Compound, Space group, Method, Remark, Result
a-(HfO2)0.444(SiO2)0.254(ZrO2)0.243(Al2O3)0.058, -, r2SCAN+rVV10, a learned potential made the glass, mean Born effective charge of aluminum 2.92 e; mean Born effective charge of hafnium 4.84 e; mean Born effective charge of oxygen -2.24 e; mean Born effective charge of silicon 3.58 e; mean Born effective charge of zirconium 4.91 e
V2TeSe3, P-3m1, HSE06+D3(BJ), doubtful: the cell and its end members may not have kept one structure, VTe2–VSe2 mixing energy (P-3m1 endmembers as reference) -9.582 meV per atom
Al1 N2 S1 Sc4, "P-6m2, no. 187", r2SCAN, "metallic, and in good metals electrons carry most of the heat", Pugh's ratio B/G 1.36; P-wave velocity V_P 8.33 km s⁻¹; S-wave velocity V_S 5.07 km s⁻¹; average elastic wave velocity v_m 5.60 km s⁻¹; Debye temperature (Θ_D) 672 K; glass limit of κ_lat 1.7 W/mK
Im-3m W(100) on Fm-3m TbN(100), -, r2SCAN+rVV10 with HSE06 band edges, this method failed a lab check: a barrier's change between two metals on one substrate; 4f levels left out, E_c − E_F at the interface -0.29 eV; E_F − E_v at the interface 1.02 eV
MgYCo4, F-43m, PBEsol, -, calculated energy gap 0.00 eV
C1 Sb1 V2, "R-3m, no. 166", r2SCAN, -, avg. Bader vol. (V) 9.6 Å3; avg. Bader vol. (C) 11.9 Å3; avg. Bader vol. (Sb) 24.0 Å3
Bi7 La2 O14, "P1, no. 1", r2SCAN+rVV10, -, occupation n_5d per La atom 1.1; La 5d-band center vs. VBM (occupied states) -2.87 eV; occupation n_4f per La atom 0.2; La 4f-band center vs. VBM (occupied states) -1.86 eV; occupation n_6s per Bi atom 1.6; Bi 6s-band center vs. VBM (occupied states) -8.37 eV
C8H24Ge4MnN2S10, "I-4, no. 82", r2SCAN+rVV10, -, C11 30.8 GPa; C12 8.4 GPa; C13 15.0 GPa; C33 24.1 GPa; C44 12.7 GPa; C66 8.1 GPa